Computed values

crystal  space group  system  functional  r²SCAN adsorption energy of F [eV]
Ti8FeCu3 intermetallic  P4/mmm, No. 123  (001) surface plane  r2SCAN meta-GGA  -2.605